DFT results

Crystal  Space group  Functional  Remark  Result
Pb3Sn2S5  C2/m  LDA  -  unit cell volume (20 atoms) 478.3 Å³; volume per atom 23.91 Å³
HgInPTe  R3m  SOGGA  -  unit cell volume (hexagonal axes) 350.0 Å³; number of formula units Z 3
MgCd2Se2Te  Cmc21  MACE-MPA-0 (machine-learned potential)  -  unit cell volume (Z = 4) 749.3 Å³
VRuPt  Imm2  r2SCAN  -  unit cell volume (Z = 2) 83.94 Å³
ScGa3O6  Cm  MACE-MPA-0 (machine-learned potential)  -  unit cell volume 218.8 Å³; number of atoms in the cell 20; volume per atom 10.94 Å³
In3P2As  P63mc  MACE-MPA-0+D3(BJ) (machine-learned potential)  -  unit cell volume (12 atoms) 321.2 Å³
ordered InAs0.75Sb0.25  P-43m  LAK  -  unit cell volume 254.1 Å³; number of atoms in the cell 8
zinc-blende NbN  F-43m  PBE  -  unit cell volume 107.9 Å³; number of atoms in the cell 8
RuMn  R-3m  PBEsol  not the ground state; doubtful  unit cell volume (hexagonal axes) 144.5 Å³; number of atoms in the cell 12
potassium azide  R-3m  PBEsol  -  unit cell volume (hexagonal axes) 240.1 Å³; number of atoms in the cell 12
PtNi6  R-3m  PET-OMat-S (machine-learned potential)  -  unit cell volume (hexagonal axes) 246.1 Å³; number of formula units Z 3; volume per atom 11.72 Å³
Ce4Pt3GeIn2  Amm2  HSE06  -  unit cell volume 453.9 Å³; number of formula units Z 2; volume per atom 22.69 Å³
K2Lu4TaNbO12  Cm  BEEF-vdW  -  unit cell volume 563.4 Å³; number of formula units Z 2; volume per atom 14.08 Å³
Mg2TiO4  Imma  PBEsol  -  unit cell volume 597.5 Å³; number of atoms in the cell 56
KCuMnF6  P-1  PBE+U  -  unit cell volume (18 atoms) 290.0 Å³; volume per atom 16.11 Å³
CoIr3Sb4Te4  R3  r2SCAN  -  unit cell volume (hexagonal axes, 36 atoms) 787.8 Å³
La3CBi  Pm-3m  PBEsol  -  unit cell volume 136.8 Å³; number of atoms in the cell 5; volume per atom 27.36 Å³
HfRh2Si2  I4/mmm  r2SCAN  -  unit cell volume 150.3 Å³; number of formula units Z 2
barium copper sulfur fluoride  P4/nmm  revPBE+D3  -  unit cell volume (8 atoms) 148.3 Å³; volume per atom 18.54 Å³
TiRu2  P-6m2  LDA  -  unit cell volume 82.65 Å³; number of atoms in the cell 6; volume per atom 13.77 Å³
LiLuHgTe3  R3m  r2SCAN+rVV10  -  unit cell volume (hexagonal axes) 571.0 Å³; number of formula units Z 3
AuNiSe2  Amm2  PBE  -  unit cell volume (Z = 6) 543.3 Å³
Ge3S2Se  P-3m1  PBE  -  unit cell volume (6 atoms) 125.0 Å³; volume per atom 20.84 Å³
RbTlSe4  Cm  r2SCAN+rVV10  -  unit cell volume (12 atoms) 350.9 Å³; volume per atom 29.24 Å³